Crystal, Space group, Case, Theory, Result
TaRe4Al4, I4/mmm, -, "a learned potential, quasi-harmonic to first order, at constant pressure, on a structure that the potential relaxed and DFT didn't", heat capacity at constant pressure at 300 K by a learned potential 202.5 J/(mol K)
Rh2SrSb2, No. 139, -, r2SCAN, energy above hull 43 meV/atom; cohesive energy 4.29 eV/atom; states at Fermi level 0.64 per eV per atom; unenhanced Sommerfeld coefficient 7.50 mJ/(mol K²); density 7.80 g/cm³; formation energy with spin-orbit coupling -0.737 eV/atom
W2Zn2SrBa3O12, No. 160, -, r2SCAN, vibrational entropy (50 K) 44 J/(mol K); vibrational entropy (100 K) 152 J/(mol K); vibrational entropy (200 K) 344 J/(mol K); vibrational entropy (298 K) 496 J/(mol K); vibrational entropy (600 K) 806 J/(mol K); vibrational entropy (1000 K) 1050 J/(mol K)
TiNiAuZn, F-43m, -, r2SCAN, energy above hull 84 meV/atom; cohesive energy 3.88 eV/atom; states at Fermi level 0.75 per eV per atom; unenhanced Sommerfeld coefficient 7.12 mJ/(mol K²); density 10.69 g/cm³; formation energy with spin-orbit coupling -0.344 eV/atom
Al5PtTi, No. 123, -, PBEsol, lowest optical phonon at the zone centre (negative if imaginary) 128.0 cm⁻¹; mean linear thermal expansion coefficient at 300 K 10.55 10⁻⁶/K; mean Grüneisen parameter at 300 K 1.652; heat capacity at constant pressure at 300 K 161.21 J/(mol K); entropy at 298.15 K 187.32 J/(mol K)
Ta2Ru, I4/mmm, -, PBEsol+DMFT, electronic heat capacity coefficient γ 9.003 mJ/(mol K²)
YNi2GeP, I4mm, -, PBEsol+DMFT, electronic heat capacity coefficient γ 5.595 mJ/(mol K²)
Bi5PdBa2, No. 107, -, r2SCAN+rVV10, energy above hull 112 meV/atom; cohesive energy 3.28 eV/atom; states at Fermi level 0.40 per eV per atom; unenhanced Sommerfeld coefficient 7.44 mJ/(mol K²); density 8.68 g/cm³; formation energy with spin-orbit coupling -0.590 eV/atom
In2RhRu, No. 225, -, r2SCAN, energy above hull 59 meV/atom; cohesive energy 4.42 eV/atom; states at Fermi level 0.31 per eV per atom; unenhanced Sommerfeld coefficient 2.96 mJ/(mol K²); density 10.99 g/cm³
HfZrGa, Fmmm, -, r2SCAN, energy above hull 3 meV/atom; cohesive energy 5.46 eV/atom; states at Fermi level 0.82 per eV per atom; unenhanced Sommerfeld coefficient 5.79 mJ/(mol K²); density 9.43 g/cm³; formation energy with spin-orbit coupling -0.499 eV/atom
Pd3NiRu4P4, No. 215, -, PBEsol+DMFT, electronic heat capacity coefficient γ 15.44 mJ/(mol K²)
Ni3Fe4, No. 2, -, r2SCAN, energy above hull 29 meV/atom; cohesive energy 4.72 eV/atom; states at Fermi level 0.69 per eV per atom; unenhanced Sommerfeld coefficient 11.34 mJ/(mol K²); density 8.39 g/cm³
Al2Ir2FeMnTi2, No. 115, -, r2SCAN, energy above hull 18 meV/atom; cohesive energy 5.59 eV/atom; states at Fermi level 0.49 per eV per atom; unenhanced Sommerfeld coefficient 9.28 mJ/(mol K²); density 9.61 g/cm³; formation energy with spin-orbit coupling -0.744 eV/atom
NiCaN, No. 123, -0.8% [001] uniaxial strain, PBEsol+DMFT, electronic heat capacity coefficient γ 4.827 mJ/(mol K²)
Pd6Y2Si, No. 166, -, PBEsol+DMFT, electronic heat capacity coefficient γ 6.696 mJ/(mol K²)
GdPd2Si, Pnma, "(100) surface, 3.7 Å film", PBEsol+DMFT, electronic heat capacity coefficient γ 5.956 mJ/(mol K²)